Calculated properties

DFT (r2SCAN) predicts that WTi₂Se₆ in P3̄1m, No. 162 has a volume of 21.7 Å³/atom.

DFT (PBEsol) predicts that Fe₅CoRh₂ in P4₂/mmc, No. 131 has a volume of 12.1 Å³/atom.

DFT (r2SCAN) gives Sc₃N₂ in R3̄m, No. 166 a volume of 14.2 Å³/atom.

MACE-MPA-0 (machine-learned potential) gives Ta8NbV5 in Pm (-1% uniaxial strain along [100]) a volume of 16.5 Å³/atom.